First-principles data

| Formula | Space group | Method | Remark | Result |
|---|---|---|---|---|
| triclinic Bi$_7$O$_8$(SO$_4$)$_3$ | No. 1 | r²SCAN | - | total spin moment per formula unit 0.00 μB |
| YRuGaSb3 | R3m | r²SCAN+rVV10 | - | net magnetic moment 0.00 μB per formula unit |
| monoclinic CuNbO$_3$ | No. 12 | r²SCAN+U | - | total spin moment per formula unit 0.00 μB |
| Sr3Th2Sn2As6 | R-3m | r²SCAN+rVV10 | - | total magnetic moment 0.00 μB/formula unit |
| tetragonal In$_3$Zr$_4$SnTe$_4$ | No. 111 | r²SCAN | - | net moment per formula unit 0.00 μB |
| rhombohedral Ni$_2$ZrTiO$_6$ | No. 146 | PBEsol+U | another spin order may be lower | net moment per formula unit 4.0 μB |
| tetragonal Ni$_2$GaBi | No. 129 | r²SCAN | - | magnetic moment 0.00 μB per formula unit |
| tetragonal Ba$_2$Be$_3$O$_5$ | No. 113 | r²SCAN | - | magnetic moment 0.00 μB/formula unit |
| rhombohedral TiPt$_2$Al$_4$ | No. 166 | MVS | other calculations of this phase find no net moment | magnetic moment per formula unit 0.91 μB |
| orthorhombic Ra$_2$MgS$_3$ | No. 62 | r²SCANh | - | magnetic moment 0.00 μB/formula unit |
| cubic DyAl$_3$ | No. 221 | r²SCAN+SOC | other calculations of this phase find no net moment | total magnetic moment per formula unit 4.66 μB |
| monoclinic TiO | - | r²SCAN+U | - | total magnetic moment 0.00 μB/formula unit |
| orthorhombic Ba$_2$Mg$_3$Sn$_2$ | No. 63 | r²SCAN | - | magnetic moment 0.00 μB per formula unit |
| MnPd2Ni | Pmm2 | optB88-vdW | another spin order may be lower | magnetic moment per formula unit 4.49 μB |
| monoclinic Sr$_3$Ge$_2$Sb$_4$ | No. 14 | r²SCAN+rVV10 | - | magnetic moment 0.00 μB per formula unit |
| MgZr2N | R-3m | PBEsol | - | magnetic moment 0.00 μB per formula unit |
| rhombohedral Zr$_2$TaC$_2$ | No. 166 | r²SCAN | - | total magnetic moment per formula unit 0.83 Bohr magnetons |
| SiH4 | I-43m | r²SCAN+D4 | - | magnetic moment per formula unit 0.00 μB |
| trigonal Pt$_2$Ni | No. 164 | vdW-DF2 | other calculations of this phase find no net moment | magnetic moment 1.58 μB/formula unit |
| monoclinic RbHgClF$_2$ | No. 12 | r²SCAN+rVV10 | - | magnetic moment 0.00 μB/formula unit |
| tetragonal NiNb$_2$O$_6$ | No. 136 | r²SCAN+U | - | magnetic moment 0.00 μB per formula unit |
| orthorhombic Sc$_2$NiS | No. 63 | r²SCAN | - | net magnetic moment 0.00 μB/formula unit |
| trigonal Ni$_2$Pd$_3$Cu | No. 164 | r²SCAN | - | magnetic moment 2.53 μB per formula unit |
| scheelite-type TlReO$_4$ | - | PBE | - | total spin moment per formula unit 0.00 μB |
| tetragonal Ta$_2$ReTc | No. 123 | r²SCAN | - | total spin moment per formula unit 0.00 μB |
| holmium cobalt silicide (HoCo2Si2) | I4/mmm | r²SCAN+rVV10 | 4f moments left out | total spin moment 0.00 μB per formula unit |
| orthorhombic Ti$_4$Mn$_5$NiGe$_2$ | No. 38 | r²SCAN | - | magnetic moment per formula unit 4.74 μB |
| hexagonal TiCr$_2$AlC$_2$ | No. 194 | PBEsol | other calculations of this phase find no net moment | total magnetic moment 1.25 μB per formula unit |
| tetragonal NaBaSb | No. 129 | r²SCAN | - | magnetic moment per formula unit 0.00 μB |
| monoclinic Fe(OH)Cl | No. 9 | r²SCAN+U | - | magnetic moment per formula unit 0.00 μB |
| orthorhombic HgZnAsBr | No. 51 | r²SCAN | - | magnetic moment 0.00 μB/formula unit |
| orthorhombic MnHfO$_3$ | No. 62 | r²SCAN | - | total spin moment 0.00 μB per formula unit |